{"compound": "Pt3Ge/Ru(0001) (ε = −1.5%, T = 250 °C)", "method": "RPBE harmonic vibrations", "ν(M–CO) of atop CO [cm^-1]": 438, "C–O stretching wavenumber of CO adsorbed at a top site [cm^-1]": 2063}